{"compound": "Fe5MnSi4", "space_group": "#166", "method": "r²SCAN", "volume of the unit cell (hexagonal axes, 30 atoms) [Å³]": 312.0, "volume per atom [Å³]": 10.40}
{"compound": "PdCoSrBaN", "space_group": "#74", "method": "SG4", "volume of the unit cell [Å³]": 415.9, "number of atoms in the cell": 20}
{"compound": "Ti2Hf2SSe7", "space_group": "#156", "method": "optB86b-vdW", "volume of the unit cell [Å³]": 273.6, "number of formula units Z": 1}
{"compound": "Cu", "space_group": "Im-3m", "method": "EAM (force field)", "volume of the unit cell [Å³]": 23.64, "number of atoms in the cell": 2, "volume per atom [Å³]": 11.82}
{"compound": "Pd5Pt", "space_group": "#65", "method": "HSE", "volume of the unit cell (Z = 2) [Å³]": 179.3, "volume per atom [Å³]": 14.94}
{"compound": "Ga6Ti2C", "space_group": "#225", "method": "GGA-PBEsol", "volume of the unit cell (36 atoms) [Å³]": 538.2, "volume per atom [Å³]": 14.95}
{"compound": "LaSbSe4", "space_group": "P21/m", "method": "r2SCAN+D4", "volume of the unit cell (Z = 2) [Å³]": 301.9}
{"compound": "AuSc", "space_group": "#62", "method": "r²SCAN", "volume of the unit cell [Å³]": 160.4, "number of formula units Z": 4}
{"compound": "Fe7K2O11", "space_group": "#1", "method": "r2SCAN+U", "volume of the unit cell (20 atoms) [Å³]": 290.4}
{"compound": "NiAs-type MoN", "space_group": "P63/mmc", "method": "GGA-PBEsol", "volume of the unit cell (4 atoms) [Å³]": 39.04, "volume per atom [Å³]": 9.760}
{"compound": "BiGaO3", "space_group": "Pcca", "method": "GGA-PBEsol", "volume of the unit cell [Å³]": 276.4, "number of formula units Z": 4}
{"compound": "Ca3S5O", "space_group": "#44", "method": "r²SCAN", "volume of the unit cell (18 atoms) [Å³]": 405.4}
{"compound": "Al2InN3", "space_group": "#156", "method": "MACE-MPA-0 (machine-learned potential)", "volume of the unit cell (6 atoms) [Å³]": 73.39, "volume per atom [Å³]": 12.23}
{"compound": "BeCP2", "space_group": "#122", "method": "PET-OMat-S (machine-learned potential)", "volume of the unit cell (32 atoms) [Å³]": 619.1}
{"compound": "Zn2SnSiBi4", "space_group": "I-4", "method": "GGA-PBEsol", "volume of the unit cell (16 atoms) [Å³]": 514.0}
{"compound": "B5N3As2", "space_group": "#8", "method": "SOGGA", "volume of the unit cell (Z = 2) [Å³]": 170.4}
{"compound": "Lu2Pr4O9", "space_group": "#12", "method": "r²SCAN", "volume of the unit cell [Å³]": 457.5, "number of formula units Z": 2}
{"compound": "Pd4Se", "space_group": "#114", "method": "GGA-PBEsol", "volume of the unit cell [Å³]": 153.5, "number of formula units Z": 2, "volume per atom [Å³]": 15.35}
{"compound": "In2GaTe2Se", "space_group": "P3m1", "method": "PET-OMAD-S (machine-learned potential)", "volume of the unit cell [Å³]": 156.5, "number of atoms in the cell": 6}
{"compound": "K2CaCd2Te4", "space_group": "C2/m", "method": "LDA", "volume of the unit cell [Å³]": 573.5, "number of formula units Z": 2, "volume per atom [Å³]": 31.86}
{"compound": "NbMnS3", "space_group": "#155", "method": "r2SCAN+rVV10", "volume of the unit cell (hexagonal axes, 30 atoms) [Å³]": 562.2}
{"compound": "S", "space_group": "#67", "method": "BEEF-vdW", "volume of the unit cell [Å³]": 231.8, "number of atoms in the cell": 8}
{"compound": "Ru4GeSn3", "space_group": "R3", "method": "GGA-PBEsol", "volume of the unit cell (hexagonal axes) [Å³]": 389.5, "number of atoms in the cell": 24}
{"compound": "CrSc2MnO6", "space_group": "#14", "method": "r2SCAN+U", "volume of the unit cell [Å³]": 206.2, "number of atoms in the cell": 20}